r²SCAN run on MoTi5 (P-1, #2) finished: unit cell volume = 100.8 Å³, number of formula units Z = 1
r²SCAN run on Sn2InZr2Y3 (Cmcm, #63) finished: unit cell volume (32 atoms) = 841.0 Å³
WC run on C15 Mo2Zr (Fd-3m, #227) finished: unit cell volume = 429.0 Å³, number of formula units Z = 8, volume per atom = 17.87 Å³
GGA-PBE run on AlGaN2 (P4/mmm, #123) finished: unit cell volume = 36.91 Å³, number of atoms in the cell = 4
PET-MAD-S 1.6 (machine-learned potential) run on RhNbP (Pnma, #62) finished: unit cell volume (12 atoms) = 171.5 Å³
DFT-LDA run on hafnium zirconate (P21/m, #11) finished: unit cell volume (12 atoms) = 128.7 Å³
PET-OMat-S (machine-learned potential) run on Hf2ZrRuN4 (Pmmm) finished: unit cell volume (8 atoms) = 91.07 Å³
EAM (force field) run on Al5Ni (P4/mmm, #123) finished: unit cell volume = 94.66 Å³, number of formula units Z = 1